First-principles data

We ran r2SCAN + SOC on Co6 Mn5 Ti1 (Immm, No. 71) and found that its spin part of the magnetisation is 1.76 T.